Pt-Ga-Sn compound Pt12Ga3Sn [P4/mmm, no. 123]; r2SCAN; reflectance at 450 nm: 66 %; reflectance at 550 nm: 64 %; reflectance at 633 nm: 65 %; reflectance at 650 nm: 64 %
PdPt2Bi [Imma]; r2SCAN; reflectance at 450 nm: 60 %; reflectance at 550 nm: 60 %; reflectance at 633 nm: 62 %; reflectance at 650 nm: 62 %
Sc2MgMn [P4/mmm]; r2SCAN; reflectance at 450 nm: 46 %; reflectance at 550 nm: 46 %; reflectance at 633 nm: 53 %; reflectance at 650 nm: 54 %
Ti-Cr compound Ti2Cr [I4/mmm, no. 139]; r2SCAN; reflectance at 450 nm: 47 %; reflectance at 550 nm: 54 %; reflectance at 633 nm: 55 %; reflectance at 650 nm: 54 %
Sr-Pt-Bi compound SrPt2Bi4 [P42/mnm, no. 136]; r2SCAN+rVV10; reflectance at 450 nm: 51 %; reflectance at 550 nm: 56 %; reflectance at 633 nm: 60 %; reflectance at 650 nm: 60 %
Ta2GeB [P63/mmc]; r2SCAN; reflectance at 450 nm: 49 %; reflectance at 550 nm: 44 %; reflectance at 633 nm: 49 %; reflectance at 650 nm: 49 %
Sc3AgS [Pnma]; r2SCAN; reflectance at 450 nm: 36 %; reflectance at 550 nm: 41 %; reflectance at 633 nm: 48 %; reflectance at 650 nm: 51 %
Ba-Pd-Ga compound BaPd2Ga3 [Cmcm, no. 63]; r2SCAN; reflectance at 450 nm: 50 %; reflectance at 550 nm: 58 %; reflectance at 633 nm: 56 %; reflectance at 650 nm: 55 %
Ir4ZnB3 (iridium zinc boride) [Pmmm, no. 47]; r2SCAN; reflectance at 450 nm: 44 %; reflectance at 550 nm: 41 %; reflectance at 633 nm: 43 %; reflectance at 650 nm: 43 %
La2PdAl4Ge2 (lanthanum palladium aluminum germanide) [I4/mmm, no. 139]; r2SCAN; reflectance at 450 nm: 49 %; reflectance at 550 nm: 43 %; reflectance at 633 nm: 44 %; reflectance at 650 nm: 45 %
V-Rh-Ir compound VRh6Ir [P4/mmm, no. 123]; r2SCAN; reflectance at 450 nm: 77 %; reflectance at 550 nm: 77 %; reflectance at 633 nm: 76 %; reflectance at 650 nm: 76 %
BaAg2In9 [P6/mmm]; r2SCAN; reflectance at 450 nm: 78 %; reflectance at 550 nm: 80 %; reflectance at 633 nm: 80 %; reflectance at 650 nm: 81 %